First-principles data

crystal & symmetry & case & method & result & experiment \\
\hline
LiAg2Al & Fm-3m & - & LDA & density of states within about 0.2 eV of the Fermi level 0.262 states/eV per atom; mean Fermi velocity 12.33 10⁵ m/s; shear modulus (Hill average) 39.62 GPa; Young's modulus (Hill average) 104.5 GPa; elastic constant C11 119.9 GPa; elastic constant C12 84.55 GPa & - \\
In2S3 & R-3c & neutral Cu interstitial, 30-atom cell, In-rich & GGA-PBEsol & formation energy 1.09 eV & - \\
NbTaCsS$_4$ & P2$_1$/m, monoclinic & (100) facet & r²SCAN & surface energy 0.38 J/m2 & - \\
ordered RbCl$_{0.5}$Br$_{0.5}$ & P4/mmm, tetragonal & +1.5% equibiaxial strain in (001) & GGA-PBE & energy relative to the unstrained cell 1.815 meV/atom; mean in-plane stress, positive in tension 0.553 GPa & - \\
Mo$_2$WTa & Fm$\bar{3}$m, cubic & - & GGA-PBEsol & Drude plasma energy (mean over directions) 7.610 eV; resistivity times mean free path, ρλ (mean over directions) 7.323 10⁻¹⁶ Ω m²; Poisson's ratio (Hill average) 0.304; longitudinal speed of sound in a polycrystal 5.508 km/s; transverse speed of sound in a polycrystal 2.922 km/s; elastic Debye temperature 386.8 K & - \\
alpha-P$_3$N$_5$ & C2/c, monoclinic & - & HSE06, of the electrons alone, at long wavelengths & birefringence 0.117; refractive index 1.910 & - \\
CuRa$_2$AsF$_2$ & P6$_3$/mmc, hexagonal & - & GGA-PBEsol & density 7.42 g/cm³ & - \\
L12 MgAg$_3$ & - & - & WC & mean Fermi velocity 12.62 10⁵ m/s & - \\
ScNi$_2$SbO$_6$ & R3, rhombohedral & - & r²SCAN & shear modulus 90 GPa; Young's modulus 234 GPa & - \\
Ti$_4$CN$_2$ & I4/mmm, tetragonal & - & PET-MAD-S 1.6 (machine-learned potential) & formation energy -1.56 eV/atom & - \\
BiSF & P4/nmm, tetragonal & - & r2SCAN+rVV10 & calculated Kane energy of the transition across the least direct gap 0.00 eV; calculated height of the onset of absorption above the band gap 0.51 eV & - \\
BiCaCs & P6$_3$/mmc, hexagonal & - & r²SCAN & volume 48.9 Å³/atom & - \\
NiAs-type LaI & - & - & r²SCAN & density of states within about 0.2 eV of the Fermi level 0.480 states/eV per atom; mean Fermi velocity 3.752 10⁵ m/s; shear modulus (Hill average) 31.55 GPa; Young's modulus (Hill average) 76.51 GPa; elastic constant C11 77.93 GPa; elastic constant C12 25.41 GPa & - \\
NaBeAs & P-6m2 & - & r²SCAN & density 3.11 g/cm³; energy above competing phases 24 meV/atom; cohesive energy 3.09 eV/atom & NaBeAs (Ni2In type, P63/mmc): density 3.16 g/cm³ (directly measured density) \\
LiAlC$_2$N$_4$ & C2/c, monoclinic & - & r2SCAN, on the structure from r2SCAN+rVV10 & electronic permittivity in r2SCAN 3.48 & - \\
TiUK$_2$O$_6$ & Fm$\bar{3}$m, cubic & - & HSE & calculated least direct gap 3.61 eV & - \\
Nb$_2$MnS$_4$ & Pnnm, orthorhombic & - & r2SCAN+rVV10 & density 4.99 g/cm³; cohesive energy 5.51 eV/atom & Mn0.5NbS2 (alloy, hexagonal): density 4.71 g/cm³ \\
ordered Hg$_{0.5}$Mg$_{0.5}$Se$_{0.5}$Te$_{0.5}$ & Pmm2, orthorhombic & - & PBE0 & calculated band gap 1.90 eV & - \\
Ga$_2$SrP$_2$ & R$\bar{3}$m, rhombohedral & - & GGA-PBE & density 4.19 g/cm³; energy above competing phases 9 meV/atom; cohesive energy 3.44 eV/atom & - \\
cubic ScF$_3$ & - & - & GW (G₀W₀@PBEsol) & calculated band gap 10.78 eV & - \\
AlSeF & P$\bar{6}$m2, hexagonal & - & r2SCAN+rVV10 & density 3.71 g/cm³; energy above competing phases 303 meV/atom; cohesive energy 4.43 eV/atom & - \\
ordered GaTe$_{0.5}$Se$_{0.5}$ & P3m1, trigonal & freestanding sheet, thickness of 2 layers & MACE-MPA-0+D3(BJ) (machine-learned potential) & cleavage energy 0.37 J/m2 & - \\
CuFe3O6 & R32 & - & HSE & calculated least direct gap 1.94 eV & - \\
CaCP$_2$ & R$\bar{3}$m, rhombohedral & - & GGA-PBE & calculated smallest direct gap 0.738 eV & - \\